DFT results

DFT (r2SCAN) run on Zr6Ru5Cu intermetallic in Immm finished: energy above hull = 22 meV/atom, cohesive energy = 6.40 eV/atom, states at Fermi level = 0.38 per eV per atom, unenhanced Sommerfeld coefficient = 10.7 mJ/(mol K²), density = 8.91 g/cm³
DFT (r2SCAN) run on La5Cu2Zn5 in C2/m finished: energy above hull = 68 meV/atom, cohesive energy = 3.14 eV/atom, states at Fermi level = 0.95 per eV per atom, unenhanced Sommerfeld coefficient = 26.8 mJ/(mol K²), density = 6.45 g/cm³
DFT (r2SCAN) run on HfZrNiAs (hafnium zirconium nickel arsenide) in P21/m finished: energy above hull = 3 meV/atom, cohesive energy = 5.81 eV/atom, states at Fermi level = 0.48 per eV per atom, unenhanced Sommerfeld coefficient = 4.48 mJ/(mol K²), density = 9.65 g/cm³, formation energy with spin-orbit coupling = -0.915 eV/atom
r2SCAN+rVV10 run on La3Bi7 intermetallic in Cmmm finished: energy above hull = 54 meV/atom, cohesive energy = 3.80 eV/atom, states at Fermi level = 0.54 per eV per atom, unenhanced Sommerfeld coefficient = 12.8 mJ/(mol K²), density = 9.93 g/cm³, formation energy with spin-orbit coupling = -0.738 eV/atom
r2SCAN+U run on HfTiF6 (hafnium titanium fluoride) in R-3m finished: isochoric heat capacity (50 K) = 47.2 J/(mol K), isochoric heat capacity (100 K) = 96.8 J/(mol K), isochoric heat capacity (200 K) = 147.2 J/(mol K), isochoric heat capacity (298 K) = 169.6 J/(mol K), isochoric heat capacity (600 K) = 190.4 J/(mol K), isochoric heat capacity (1000 K) = 196.0 J/(mol K)
PBEsol+DMFT run on Sc2Ru3Ir intermetallic in R-3m, using the Sc2Fe3Ir cell parameters finished: electronic heat capacity coefficient γ = 11.634 mJ/(mol K²)
PBEsol+DMFT run on SrNiGa3 in I4mm finished: electronic heat capacity coefficient γ = 6.535 mJ/(mol K²)
DFT (r2SCAN) run on Ni9Sn2Ge (nickel tin germanide) in P4/mmm finished: energy above hull = 9 meV/atom, cohesive energy = 4.52 eV/atom, states at Fermi level = 0.46 per eV per atom, unenhanced Sommerfeld coefficient = 13.1 mJ/(mol K²), density = 9.63 g/cm³, formation energy with spin-orbit coupling = -0.161 eV/atom
PBEsol+DMFT run on Hf2Nb2WC5 (hafnium niobium tungsten carbide) in R3m finished: electronic heat capacity coefficient γ = 6.37 mJ/(mol K²)
PBEsol+DMFT run on Ni5SnAs2 (nickel tin arsenide) in Immm finished: electronic heat capacity coefficient γ = 16.416 mJ/(mol K²)
r2SCAN+U run on ScCrV2O6 (scandium chromium vanadium oxide) in P1 finished: vibrational entropy (50 K) = 3 J/(mol K), vibrational entropy (100 K) = 23 J/(mol K), vibrational entropy (200 K) = 88 J/(mol K), vibrational entropy (298 K) = 152 J/(mol K), vibrational entropy (600 K) = 300 J/(mol K), vibrational entropy (1000 K) = 421 J/(mol K)
r2SCAN, harmonic run on rock-salt ScSe in Fm-3m finished: ratio of the lowest phonon gap's upper edge to its lower (1 if there is no gap) by r2SCAN = 1, zero-point energy by r2SCAN = 28.6 meV per atom, vibrational entropy at 298 K by r2SCAN = 70.6 J/(mol K)
DFT (r2SCAN) run on Y4Ir3Ag intermetallic in P4/mmm finished: energy above hull = 26 meV/atom, cohesive energy = 5.83 eV/atom, states at Fermi level = 0.50 per eV per atom, unenhanced Sommerfeld coefficient = 9.52 mJ/(mol K²), density = 10.41 g/cm³, formation energy with spin-orbit coupling = -0.724 eV/atom
DFT (r2SCAN) run on EuCu2Ge2 (europium copper germanide) in I4/mmm finished: vibrational entropy (50 K) = 22.5 J/(mol K), vibrational entropy (100 K) = 69.5 J/(mol K), vibrational entropy (200 K) = 140.5 J/(mol K), vibrational entropy (298 K) = 187.0 J/(mol K), vibrational entropy (600 K) = 272.5 J/(mol K), vibrational entropy (1000 K) = 335.5 J/(mol K)
PBEsol+DMFT run on FeCr2S4 (iron chromium sulfide) in C2/m, under 3 GPa finished: electronic heat capacity coefficient γ = 17.801 mJ/(mol K²)
DFT (r2SCAN) run on CoSn2 with Pd on 4 of 8 Co sites finished: volume change on forming from the elements = -13.47 %, heat of formation = -0.1801 eV/atom, energy above competing phases = 0.0336 eV/atom
r2SCAN, harmonic run on As1 Ge2 Hg2 P3 in C2 finished: ratio of the lowest phonon gap's upper edge to its lower (1 if there is no gap) by r2SCAN = 1.17, zero-point energy by r2SCAN = 36.0 meV per atom, vibrational entropy at 298 K by r2SCAN = 277.6 J/(mol K)
DFT (r2SCAN) run on Ca4 O1 P2 in I4/mmm finished: entropy at 298.15 K = 204.40 J/(mol K)
PBEsol+DMFT run on Co9ZnGa2 in P4/mmm finished: electronic heat capacity coefficient γ = 160.6 mJ/(mol K²)
DFT (r2SCAN) run on melt-quenched amorphous W–Ti–Si (70 at.% W, 11 at.% Ti and 19 at.% Si) (remark: a learned potential made the glass; some cells are partly ordered) finished: vibrational entropy at 300 K = 3.98 k_B per atom, zero-point energy = 34.1 meV/atom
PBEsol+DMFT run on YTiWIr2 intermetallic in I-4m2 finished: electronic heat capacity coefficient γ = 9.255 mJ/(mol K²)
DFT (PBEsol) run on BaCuP (barium copper phosphide) in P-6m2 finished: lowest optical phonon at the zone centre (negative if imaginary) = 110.8 cm⁻¹, mean linear thermal expansion coefficient at 300 K = 13.79 10⁻⁶/K, thermal expansion coefficient across the c axis at 300 K = 11.60 10⁻⁶/K, thermal expansion coefficient along the c axis at 300 K = 18.19 10⁻⁶/K, mean Grüneisen parameter at 300 K = 1.561, heat capacity at constant pressure at 300 K = 72.30 J/(mol K)
DFT (PBEsol) run on rhombohedral BaTiO3, under 5 GPa finished: lowest optical phonon at the zone centre (negative if imaginary) = 128.7 cm⁻¹, mean linear thermal expansion coefficient at 300 K = 3.705 10⁻⁶/K, thermal expansion coefficient across the c axis at 300 K = 5.326 10⁻⁶/K, thermal expansion coefficient along the c axis at 300 K = 0.463 10⁻⁶/K, mean Grüneisen parameter at 300 K = 0.660, heat capacity at constant pressure at 300 K = 100.80 J/(mol K); vs measured: BaTiO3 (P4mm) at ambient pressure: linear thermal expansion coefficient = 10 10⁻⁶/K (ceramic, 273 to 1273 K), linear thermal expansion coefficient = 15.7 10⁻⁶/K (single crystal, in the basal plane, 277 to 293 K), linear thermal expansion coefficient = 6.2 10⁻⁶/K (single crystal, along c, 277 to 293 K), heat capacity = 102.5 J/(mol K) (298 K); BaTiO3 (tetragonal perovskite, P4mm) at ambient pressure: Grüneisen parameter = 1 (293 K)
DFT (r2SCAN) run on Mg3PdPt2 in Cmmm finished: energy above hull = 6 meV/atom, cohesive energy = 4.28 eV/atom, states at Fermi level = 0.20 per eV per atom, unenhanced Sommerfeld coefficient = 2.82 mJ/(mol K²), density = 10.16 g/cm³, formation energy with spin-orbit coupling = -0.822 eV/atom
PBEsol+DMFT run on NbRuRhCu intermetallic in Pmmm, using the NbRuNiCu cell parameters finished: electronic heat capacity coefficient γ = 11.984 mJ/(mol K²)
PET-MAD, harmonic, at constant volume, on a structure that the potential relaxed and DFT didn't run on SrO2 (strontium oxide) in I4/mmm finished: harmonic heat capacity at 298 K by a learned potential = 63.9 J/(mol K); vs measured: heat capacity = 69 J/(mol K) (298 K)
DFT (r2SCAN) run on NiZr2S4 (nickel zirconium sulfide) in Fd-3m finished: energy above hull = 65 meV/atom, cohesive energy = 5.48 eV/atom, states at Fermi level = 0.22 per eV per atom, unenhanced Sommerfeld coefficient = 3.64 mJ/(mol K²), density = 4.50 g/cm³
r2SCAN+rVV10 run on BaSm2S4 (barium samarium sulfide) in Pnma finished: isochoric heat capacity (50 K) = 52.5 J/(mol K), isochoric heat capacity (100 K) = 109.2 J/(mol K), isochoric heat capacity (200 K) = 151.9 J/(mol K), isochoric heat capacity (298 K) = 163.8 J/(mol K), isochoric heat capacity (600 K) = 171.5 J/(mol K), isochoric heat capacity (1000 K) = 173.6 J/(mol K)
r2SCAN, harmonic, at constant volume run on RbNiN2 in P4/mmm finished: harmonic heat capacity at 298 K by r2SCAN = 78.0 J/(mol K)
r2SCAN, harmonic, at constant volume run on RhPtBe4 intermetallic in F222 finished: harmonic heat capacity at 298 K by r2SCAN = 117.6 J/(mol K)
DFT (r2SCAN) run on Y3Sc4Ga4 intermetallic in Immm finished: energy above hull = 99 meV/atom, cohesive energy = 4.13 eV/atom, states at Fermi level = 0.48 per eV per atom, unenhanced Sommerfeld coefficient = 12.4 mJ/(mol K²), density = 4.69 g/cm³
DFT (r2SCAN) run on Ge5Se6 in C2/m finished: energy above hull = 113 meV/atom, cohesive energy = 3.29 eV/atom, states at Fermi level = 0.38 per eV per atom, unenhanced Sommerfeld coefficient = 9.9 mJ/(mol K²), density = 5.54 g/cm³